Calculations on cesium silver selenide (Cs3AgSe2) (R-3c) with a thermal average over PBEsol's bands (fitted to HSE06's) yield an electrons' conductivity mass of 0.38 mₑ.